Computed values

1. Au2CuBi in Fm-3m: PET-MAD-S 1.6 (machine-learned potential) average volume per atom 19.6 Å³ per atom
2. α-Al(100) on tetragonal BaAl2Te4(100): r2SCAN+rVV10 with HSE06 band edges (remark: this method failed a lab check: a barrier's change between two metals on one substrate) n-type Schottky barrier height 0.315 eV, p-type Schottky barrier height 1.70 eV
3. La2SiTe in R-3m: HSE06 theoretical band gap 0.00 eV
4. Ti4IrCu3 in P4mm: MACE-MPA-0 (machine-learned potential) bulk elastic modulus 149 GPa
5. rubidium lanthanum tungstate in C2/m, Nb atom occupying a W lattice site, Wyckoff site 4h, x = 0, y = 0.34, z = 0.5: r2SCAN with HSE06 band edges (0/-1) level relative to the valence band maximum 1.23 eV, (0/-1) level's depth below the conduction band minimum 3.97 eV
6. ZrPd2In2 in Pmmn: r2SCAN Zr 4d electron count per atom (filled states) 2.8, DOS-weighted average of E − E_F over occupied Zr 4d states -2.35 eV, Pd 4d electron count per atom (filled states) 9.2, DOS-weighted average of E − E_F over occupied Pd 4d states -3.56 eV, In 5s electron count per atom (filled states) 1.1, DOS-weighted average of E − E_F over occupied In 5s states -5.81 eV
7. NiAl7 in Fm-3m: EAM (force field) lowest Γ-point phonon frequency excluding acoustic modes (imaginary reported as negative) 115.2 cm⁻¹
8. marcasite FeTe2 in Pnnm, at 300 K: r2SCAN lattice thermal conductivity κ_L of an individual 100 nm crystallite along the a axis 10 W/mK, b-axis κ_ph within one 100 nm crystallite 9.3 W/mK, c-axis κ_ph within one 100 nm crystallite 10 W/mK